Simulation summary

r2SCAN+SOC gives AuIn$_{3}$ [Pm$\bar{3}$n, no. 223] a cell volume (Z = 2) of 188.0 Å³.
DFT (r2SCAN) gives Heusler VFe$_{2}$Al a cell volume of 181.1 Å³, a number of formula units Z of 4 and a volume per atom of 11.32 Å³.
DFT (PBEsol) predicts that La$_{2}$Pt$_{4}$ZnAg$_{3}$ [C222, no. 21] has a cell volume of 396.6 Å³, a number of formula units Z of 2 and a volume per atom of 19.83 Å³.
DFT (PBE) predicts that cubic Laves phase YPt$_{2}$ has a cell volume (Z = 8) of 455.2 Å³.
DFT (r2SCAN) gives Li7Ba2CuN4 [Imm2] a cell volume (Z = 2) of 408.8 Å³.
BEEF-vdW predicts that Mg$_{2}$Ga$_{2}$Te$_{2}$Se$_{3}$ [C2/m, no. 12] has a cell volume (Z = 2) of 498.4 Å³.
PET-MAD-S 1.6 (machine-learned potential) gives Ti$_{2}$SnC MAX phase a cell volume (Z = 2) of 119.8 Å³.
DFT (PBEsol) gives Ga$_{3}$Al$_{3}$N$_{5}$P [Pmm2, no. 25] a cell volume of 146.0 Å³ and a number of atoms in the cell of 12.
PET-OMAD-S (machine-learned potential) gives Lu2W3O12 [C2/c] a cell volume (Z = 4) of 891.8 Å³ and a volume per atom of 13.12 Å³.
rMS-RPBEl gives CuAu-ordered CuGaSe$_{2}$ a cell volume of 88.99 Å³, a number of atoms in the cell of 4 and a volume per atom of 22.25 Å³.
PET-OMat-S (machine-learned potential) gives PbSiCSn [Cm, no. 8] a cell volume (Z = 6) of 514.7 Å³ and a volume per atom of 21.45 Å³.
DFT (r2SCAN) gives KNa3Si8 [P6/mmm] a cell volume (12 atoms) of 270.1 Å³ and a volume per atom of 22.51 Å³.